monoclinic RhPt3Si4 (Pm, no. 6) | r2SCAN meta-GGA | unit cell volume: 117.5 Å³ | number of atoms in the cell: 8 | volume per atom: 14.69 Å³
Co2FeAl (Fm-3m) | DFT (PBEsol) | unit cell volume: 178.1 Å³ | number of atoms in the cell: 16 | volume per atom: 11.13 Å³
hexagonal HfPt3 (P63/mmc, no. 194) | r2SCAN meta-GGA | unit cell volume: 128.8 Å³ | number of atoms in the cell: 8
orthorhombic Cu3NbTe2Se2 (Cmm2, no. 35) | r²SCAN+rVV10 | unit cell volume (16 atoms): 382.6 Å³
trigonal Ta5SiC6 (P31m, no. 157) | DFT (PBEsol) | unit cell volume (12 atoms): 149.3 Å³
orthorhombic ordered Cd0.5Zn0.5S0.25Se0.75 (Amm2, no. 38) | r2SCAN meta-GGA | unit cell volume: 396.5 Å³ | number of atoms in the cell: 16
monoclinic ordered Hg0.5Zn0.5Se0.5S0.5 (Cc, no. 9) | PET-OMAD-S (machine-learned potential) | unit cell volume (16 atoms): 376.9 Å³ | volume per atom: 23.56 Å³
monoclinic Sn2MnSe3S3 (Cm, no. 8) | rVV10 | unit cell volume (Z = 2): 425.9 Å³ | volume per atom: 23.66 Å³
orthorhombic ordered In0.75Ga0.25Sb0.25As0.75 (Amm2, no. 38) | DFT-LDA | unit cell volume: 438.8 Å³ | number of atoms in the cell: 16 | volume per atom: 27.42 Å³
cubic MgMnFe4O8 (F-43m, no. 216) | PBE+U | unit cell volume: 632.2 Å³ | number of formula units Z: 4 | volume per atom: 11.29 Å³
monoclinic HgCd2S3 (Cc, no. 9) | r²SCAN+rVV10 | unit cell volume (Z = 4): 604.6 Å³
tetragonal Th3V2N6 (I4/mmm, no. 139) | r2SCAN meta-GGA | unit cell volume (Z = 2): 292.8 Å³
monoclinic tantalum tetrabromide (TaBr4) (C2/m, no. 12) | r²SCAN+rVV10 | unit cell volume: 572.8 Å³ | number of formula units Z: 4
HgSe (Cmc21) | Stillinger-Weber (force field) | unit cell volume: 225.2 Å³ | number of atoms in the cell: 8 | volume per atom: 28.15 Å³
Cs4RbCuSb2 (R-3m) | DFT (PBEsol) | unit cell volume (hexagonal axes, 24 atoms): 1009 Å³
trigonal Zr8O2N (P-3m1, no. 164) | r2SCAN meta-GGA | unit cell volume (11 atoms): 204.2 Å³ | volume per atom: 18.56 Å³
SbCl5 (P63/mmc) | rev-vdW-DF2 | unit cell volume: 374.5 Å³ | number of formula units Z: 2
Ag2Ga2SeS3 (C2) | PET-MAD-S 1.6 (machine-learned potential) | unit cell volume: 356.9 Å³ | number of formula units Z: 2 | volume per atom: 22.31 Å³
tetragonal ThRhAu (P4/nmm, no. 129) | DFT (PBE) | unit cell volume: 127.7 Å³ | number of atoms in the cell: 6
monoclinic Pb2SnZnS4 (Pm, no. 6) | PET-OMat-S (machine-learned potential) | unit cell volume: 235.7 Å³ | number of atoms in the cell: 8
SrPd5As3 (Cmcm) | r2SCAN meta-GGA | unit cell volume: 666.7 Å³ | number of atoms in the cell: 36
tetragonal Ta3Ir2 (P4/mmm, no. 123) | PET-OMAD-S (machine-learned potential) | unit cell volume: 161.2 Å³ | number of formula units Z: 2 | volume per atom: 16.12 Å³
orthorhombic In2AlAs2Sb (Imm2, no. 44) | SevenNet-l3i5+D3(BJ) (machine-learned potential) | unit cell volume: 344.9 Å³ | number of atoms in the cell: 12 | volume per atom: 28.74 Å³
trigonal NaLiNb2O4 (P-3m1, no. 164) | DFT (PBE) | unit cell volume: 83.49 Å³ | number of formula units Z: 1